DFT results

Ba₂NpTiO₆ [Fm-3m, no. 225] | r²SCAN | spacing between the uppermost valence band and the next one of like spin 0.05 eV
BAs(110)/monoclinic BiVO₄(110) interface | r2SCAN+rVV10 | work of separation (WoS) 0.746 J m-2 | shortest interfacial contact distance 1.41 Å | interfacial dipole shift 0.891 eV
Sc3MgPd4 [R-3m] | r²SCAN | wavelength of the reflectance dip 430 nm | dip reflectance 27 %
Li₄RuH₆ [R-3c, no. 167] | r²SCAN | bulk/shear modulus ratio 1.07 | vl 5.22 km/s | transverse sound velocity 3.36 km/s | average acoustic velocity 3.69 km/s | Debye temperature θD 538 K | κL,min 1.6 W m-1 K-1
GeSi₂ [P3m1, no. 156], -2.4% uniaxial strain along [0001] | MS1 | average volume per atom 21 Å^3/atom
CrRu₃ [Pmm2, no. 25] | r²SCAN | Bader volume averaged over Cr sites 9.8 Å³ | Bader volume averaged over Ru sites 14.5 Å³
TiNb₂Al₂ [P4/mbm, no. 127] | r²SCAN | Vzz at the Ti nucleus 1.52 ×10²¹ V/m² | Ti quadrupolar asymmetry parameter ηQ 0.00 | Ti quadrupolar coupling constant CQ (absolute value) 9.10 MHz | highest-frequency Ti NQR line 1.95 MHz | Vzz at the Nb nucleus -4.24 ×10²¹ V/m² | Nb quadrupolar asymmetry parameter ηQ 0.66
Ba2Sn2Te [I4/mmm] | the RPA on formation and cohesion (on r2SCAN's orbitals) | cohesive energy E_coh from ACFDT-RPA 3.60 eV/atom
Zr₆AlN [R-3, no. 148] | r²SCAN | rigidity modulus 44.4 GPa | Young's modulus E 118 GPa | Poisson coefficient 0.33 | density 6.10 g cm⁻³ | bulk modulus under hydrostatic loading 112 GPa | universal elastic anisotropy (AU) 1.2
MoZn2Al [P4/mmm] | GGA-PBEsol | lowest ω_opt(Γ) (< 0 if imaginary) 169.2 cm^-1
Ba₂AuSb [P4/mmm, no. 123] | HSE | density of states within about 0.4 eV of the Fermi energy 0.264 states/eV per atom
Sr6Au2In [Immm] | r²SCAN | ΔEf -0.5 eV/atom
Ni₂GaSbO₆ [R3, no. 146], at 600 K | r2SCAN+U | median phonon mean free path for heat conduction 29 nm | thermal-conductivity-weighted median phonon group velocity 3.6 km/s | median lifetime of heat-carrying phonons 6.6 ps
CdGeAsP [Cc, no. 9] | r²SCAN | constant-volume specific heat capacity at 298 K 0.315 J/g·K
KAuF₆ [R-3m, no. 166] | r2SCAN shifted to the HSE06 gap | refractive index at 589 nm (E ⊥ c) 1.70 | refractive index n in the crystallographic c direction at λ = 589 nm 1.75
β-Ga₂O₃ [C2/m, no. 12], complex of Ga-site Zr and Ga-site Li (Zr_Ga–Li_Ga) | HSE | binding energy of the complex (Li_Ga⁺ + Zr_Ga⁺ ⇌ (Li_Ga–Zr_Ga)²⁺, positive = bound) -0.17 eV | binding energy of the complex (Li_Ga⁰ + Zr_Ga⁺ ⇌ (Li_Ga–Zr_Ga)⁺, positive = bound) 0.21 eV | binding energy of the complex (Li_Ga⁻ + Zr_Ga⁺ ⇌ (Li_Ga–Zr_Ga)⁰, positive = bound) 0.77 eV | binding energy of the complex (Li_Ga²⁻ + Zr_Ga⁺ ⇌ (Li_Ga–Zr_Ga)⁻, positive = bound) 1.19 eV